First-principles data

[a fit to the RPA's screening (on r²SCAN's bands)] kesterite-type Ag2ZnGeS4: range-separation parameter μ = 1.27 Å⁻¹
[a fit to the RPA's screening (on r²SCAN's bands)] Mg2ZnS3 [Cmc21]: range-separation parameter μ = 1.22 Å⁻¹
[a fit to the RPA's screening (on r²SCAN's bands)] ZnCN2 [I-42d]: range-separation parameter μ = 1.34 Å⁻¹
[a fit to the RPA's screening (on r²SCAN's bands)] antiferroelectric PMW: range-separation parameter μ = 1.35 Å⁻¹
[a fit to the RPA's screening (on r²SCAN's bands)] Ca4Bi2O9 [P-3c1]: range-separation parameter μ = 1.36 Å⁻¹
[a fit to the RPA's screening (on r²SCAN's bands)] CdZn4Te4S [Imm2]: range-separation parameter μ = 1.18 Å⁻¹
[a fit to the RPA's screening (on r²SCAN's bands)] InGeSiP [Pmm2]: range-separation parameter μ = 1.20 Å⁻¹
[a fit to the RPA's screening (on r²SCAN's bands)] Rb2AgNbS4 [Fddd]: range-separation parameter μ = 1.20 Å⁻¹